GGA-PBEsol gives CoPtAgAl<sub>3</sub> (space group I4/mmm) a volume of the unit cell of 334.6 Å³ and a number of atoms in the cell of 24.